Simulation summary

[r2SCAN meta-GGA] SrCa2SiO5 (P-4c2): shear modulus G = 45 GPa, Young's modulus = 109 GPa
[r2SCAN meta-GGA] LaMnNi3Al (#187): mean atoms-in-molecules (AIM) charge on La = 1.39 e, mean atoms-in-molecules (AIM) charge on Mn = 0.33 e, mean atoms-in-molecules (AIM) charge on Ni = -1.02 e, mean atoms-in-molecules (AIM) charge on Al = 1.35 e
[PBEsol+D3(BJ)] La2H2Cl3I (P3m1), neutral Cl interstitial, 32-atom cell: total magnetization of the cell = 1 μ_B, largest single-site spin moment (m_max) = 0.394 μ_B
[r2SCAN meta-GGA] LaNi5Zn7 (#44): bare conduction-electron plasma energy Ep = 3.75 eV, lowest unscreened intraband plasma energy over electric-field directions = 2.44 eV, energy of the lowest plasmon mode = 13.19 eV, plasmonic figure of merit −ε′/ε″ at 633 nm = 0.31, solar absorptivity of the opaque material = 34 %, VLT (10 nm film) = 24 %
[r2SCAN meta-GGA] La2O2(O2) (P3121): magnetization M = 0.00 μ_B/atom
[HSE12] LiReO3 (#161), (11-20)-oriented surface, film 10.1 angstroms in thickness: calculated band gap = 0.00 eV
[r2SCAN meta-GGA] Y5AgZn4 (#123): volume-normalized absorption cross section of a small nanosphere in water (400–700 nm) = 18 μm²/μm³, volume-normalized absorption cross section of a small nanosphere in water (700–1350 nm) = 7.3 μm²/μm³
[DFT-LDA] CdHe2SnF6 (Fm-3m): volume per atom = 13.8 Å³/atom
[r2SCAN+rVV10] LiTlPb2I6 (R3): heat of formation = -0.81 eV atom⁻¹
[r2SCAN+rVV10] zinc thioindate (#10): energy above hull (E_hull) = 14 meV/atom, E_coh = 3.58 eV atom⁻¹, mass density = 4.39 g/cm3 [measured: ZnIn2S4 ((III)a layered polytype, R3m): density = 4.42 g/cm³]
[LDA+U] LuFeNSe (#123) (remark: not the ground state): magnetization M = 0.96 μ_B/atom
[r2SCAN meta-GGA] rubidium bichromate (#15): band center of the strongest IR absorption = 779 cm-1, intensity of the strongest infrared line = 1376 km/mol, total integrated IR intensity = 4258 km/mol, highest polar longitudinal optical phonon frequency = 1040 cm-1
[HSE06 hybrid DFT] Cs4CmO4 (#12): calculated smallest direct gap = 1.97 eV, calculated band gap with SOC = 1.85 eV
[r2SCAN+U] K2MnV4O12 (#14): average manganese spin moment with its induced spin polarisation included = 5 μ_B
[r2SCAN meta-GGA] rhombohedral yttrium oxide fluoride, Y diffusion via vacancies, -3 charge state (remark: not checked against measurements): energy barrier of the shortest elementary jump (3.58 Å) = 3.31 eV
[r2SCAN+rVV10 with HSE06 band edges] LaYO3 (100)/Ba2MgWO6 (110): valence band step from the substrate to the film = 0.548 eV, conduction band step from the substrate to the film = 2.62 eV
[GFN1-xTB (tight binding)] InGa4P5 (#160): lowest zone-centre optic mode frequency (negative when imaginary) = 42.84 cm-1
[r2SCAN meta-GGA] cotunnite-type calcium dihydride (#62), absolute temperature 600 K: frequency ω at which the normalized cumulative κL reaches 50% = 117 cm-1, frequency ω at which the normalized cumulative κL reaches 90% = 219 cm-1
[r2SCAN meta-GGA] Mn5B6 (#65): bare conduction-electron plasma energy Ep = 3.50 eV, lowest unscreened intraband plasma energy over electric-field directions = 2.74 eV, solar absorptivity of the opaque material = 44 %, VLT (10 nm film) = 24 %, width of the energy range where the principal components of Re ε differ in sign = 0.00 eV, average imaginary part of the interband relative permittivity (800–2500 nm) = 36
[DFT (PBEsol)] Ta4Cr3WN4 (#107): longitudinal sound velocity vl (polycrystalline) = 6.482 km s⁻¹, polycrystalline shear wave velocity = 3.695 km s⁻¹, θD from the mean sound velocity = 546.2 K
[r2SCAN meta-GGA] Nb2MnCo3 (#194): mass density = 8.75 g/cm3
[HSE06 hybrid DFT] Na3Ce2USe6 (C2/m): calculated smallest direct gap = 1.13 eV
[r2SCAN meta-GGA] Au3GaAl2 (P21/m): N_5d(EF) of Au in states/(eV·Au atom) = 0.055, N_4s(EF) of Ga in states/(eV·Ga atom) = 0.063, N_4p(EF) of Ga in states/(eV·Ga atom) = 0.30, N_3p(EF) of Al in states/(eV·Al atom) = 0.24
[PET-OMat-S (machine-learned potential)] CoNiIn2 (#123) (remark: without LO-TO splitting): top zone-centre optical mode = 182 cm-1